DFT results

Crystal	Symmetry	System	Theory	Result
MgZrV₂O₆	P1, triclinic	-	r2SCAN+U	elastic constant C44 91.0 GPa; elastic constant C55 84.6 GPa; elastic constant C66 87.6 GPa; elastic constant C14 2.0 GPa; elastic constant C15 1.2 GPa; elastic constant C16 -12.8 GPa
Sc₃Bi₂Sb	Immm, orthorhombic	-	r2SCAN+rVV10	PDOS(EF) of scandium 3d orbitals per eV per atom of Sc 0.22; PDOS(EF) of bismuth 6s orbitals per eV per atom of Bi 0.001; PDOS(EF) of bismuth 6p orbitals per eV per atom of Bi 0.085; PDOS(EF) of antimony 5s orbitals per eV per atom of Sb 0.001; PDOS(EF) of antimony 5p orbitals per eV per atom of Sb 0.070
ordered Hg₀.₅Zn₀.₅S	P-4m2, tetragonal	negative charge carriers (e⁻)	HSE06 with spin–orbit coupling	300 K Seebeck coefficient when doped to 1e+18 carriers per cubic centimeter -248 μV/K; 300 K Seebeck coefficient when doped to 1e+19 carriers per cubic centimeter -90 μV/K; 300 K Seebeck coefficient when doped to 1e+20 carriers per cubic centimeter -25 μV/K
Al₄GeSb₂Te	I-42m, tetragonal	-	MS0	reciprocal of the direction-averaged inverse hole effective mass 0.237 m_0